DFT (r2SCAN) gives Hf4VSn in #15 a magnetisation μ0M of 0.027 T and a spin polarization at EF of 1 %.

DFT (r2SCAN) gives Cr2ZrTaO8 in #65 a magnetisation μ0M of 0.44 T and a spin polarization at EF of 100 %.